| Compound | Space group | Case | Functional | Remark | Result |
|---|---|---|---|---|---|
| Hf₁₆.₆₇Si₁₆.₆₇O₆₆.₆₇ glass (at.%) | - | cobalt substituting for silicon (Co(Si)), mean over sites | DFT-r2SCAN | the same calculation in HSE06 failed its lab check; a learned potential made the glass | transition level ε(0/+) measured from the VBM 0.29 eV; transition level ε(-/0) measured from the VBM 1.55 eV; transition level ε(2-/-) measured from the VBM 2.28 eV; transition level ε(3-/2-) measured from the VBM 4.43 eV; transition level ε(-/+) measured from the VBM 0.92 eV |
| CrTiGe | I4/mmm, tetragonal | - | DFT-r2SCAN | - | theoretical band gap 0.0 eV |
| In₄₀O₆₀ glass (at.%) | - | fluorine at an interstitial site (Fᵢ), mean over sites, Fermi level at the valence band's top, against F2 molecules | DFT-HSE06 | this method failed its lab check; a learned potential made the glass | formation energy in charge state 0 -0.81 eV; formation energy in charge state -1 0.23 eV |
| NaBaP3O9 | P212121 | O vacancy, site 4a at 0.18 0.69 0.13 | r²SCAN with HSE06 band edges | further charges may be stable | transition level ε(0/2+) measured from the VBM 2.61 eV; transition level ε(0/2+) measured down from the CBM 4.84 eV |
| PtFe₃ | I4/mmm, tetragonal | - | r²SCAN + SOC | - | μ_orb of Pt (spins ∥ c) 0.092 μB; Pt orbital moment for magnetization along the a axis 0.106 μB |
| C₂H₆Cd | P2₁/c, monoclinic | at 1 GPa | HSE06+D3 | - | theoretical minimum vertical band gap 5.003 eV |
| CdSnSbAs | I212121 | electrons | r²SCAN + SOC | The undoped crystal's own electrons and holes change the coefficient by 10 μV/K or more up to 10¹⁸ per cm³ at 300 K, up to 10¹⁹ at 600 K and up to 10¹⁹ at 900 K, and the second set's often at heavier doping and lower temperature too. Those values hang on the gap, and on giving electrons and holes the same relaxation time. r2SCAN usually makes a gap too narrow. HSE06 gives these bands a gap of 0.01 eV | thermopower S with 1e+18 carriers/cm³ at 900 K -87 μV K⁻¹; thermopower S with 1e+19 carriers/cm³ at 900 K -128 μV K⁻¹; thermopower S with 1e+20 carriers/cm³ at 900 K -138 μV K⁻¹ |
| Fe₃MnTa₂ (0001) | P6₃/mmc, hexagonal | - | DFT-r2SCAN | - | surface energy γ 2.8 J m-2 |
| ordered CsBr₀.₂₅Cl₀.₇₅ | Cmmm, orthorhombic | - | r²SCAN+rVV10 | - | theoretical band gap 5.1 eV |
| Pt₃Mo | Pmmn, orthorhombic | - | DFT-r2SCAN | - | average volume per atom 15 Å^3/atom |
| SnZnCuNaS₄ | I-4, tetragonal | - | TASK | - | electron effective mass 0.29 m_e |
| LaK₃P₂S₈ | P2₁/c, monoclinic | - | r²SCAN+rVV10 | - | electron effective mass 1.50 m_e |
| CaFe2O4-type magnesium aluminium oxide | - | hydrogen at an interstitial site (Hᵢ), in the growth that favours it most | r²SCAN with HSE06 band edges | - | defect formation energy at mid-gap 2.65 eV |
| Ba2CuO2Cl | R-3m | - | DFT-r2SCAN | - | mean net atomic charge of Ba from Bader analysis 1.54 e; mean net atomic charge of Cu from Bader analysis 0.42 e; mean net atomic charge of O from Bader analysis -1.34 e; mean net atomic charge of Cl from Bader analysis -0.84 e |
| PtMo₃ | P2/m, monoclinic | - | PET-OMat-S (machine-learned potential) | - | lowest zone-center optical phonon frequency (negative if imaginary) 79.29 cm^-1 |
| Al₅₀N₅₀ glass (at.%) | - | tin substituting for aluminum (Sn(Al)) | DFT-HSE06 | this method failed its lab check in oxides; a learned potential made the glass | std. dev. of the +1/0 charge transition level (above VBM, over sites) 0.40 eV; std. dev. of the 0/-1 charge transition level (above VBM, over sites) 0.70 eV; std. dev. of the +1/-1 charge transition level (above VBM, over sites) 0.53 eV |